First-principles data

Calculations on orthorhombic Ti5In2Sb [No. 69] with r2SCAN+rVV10 yield a volume of the conventional unit cell (Z = 8) of 1205 Å³ and a volume per atom of 18.83 Å³. With DFT (r2SCAN), we obtain for tetragonal Ba2MnSeO6 [No. 123] (remark: not the ground state) a conventional cell volume (10 atoms) of 127.7 Å³ and a volume per atom of 12.77 Å³. Calculations on CoPd [Pm-3m] with DFT (PBEsol) yield a volume of the conventional unit cell (Z = 1) of 25.78 Å³. Calculations on orthorhombic CuAsTeSe [No. 62] with r2SCAN+rVV10 yield a unit cell volume (16 atoms) of 388.8 Å³ and a volume per atom of 24.30 Å³.